Computed values

Mg4Rh3PtGa (Amm2, #38) / r2SCAN / conventional cell volume (Z = 4): 549.4 Å³